First-principles data

The (100) surface of Ti2Mo3Si4 (P21/c) (12.3 Å film) was studied in AM05 (remark: doubtful: it includes the strain energy of another functional's geometry), where its surface energy γ equals 2.19 J m-2. The (01-12) facet of In<sub>2</sub>Al<sub>2</sub>C (R-3m, rhombohedral) was studied in r2SCAN meta-GGA, where its surface energy γ equals 0.57 J m-2. Within r2SCAN meta-GGA, the (130) facet of CaFeOSe (Cmc2<sub>1</sub>, orthorhombic) (outermost layer O, subsurface Fe) is found to have a surface energy γ of 0.47 J m-2. Within r2SCAN meta-GGA, the (201) facet of NaFeO<sub>2</sub> (P4<sub>1</sub>2<sub>1</sub>2, tetragonal) is found to have a surface energy γ of 1.08 J m-2.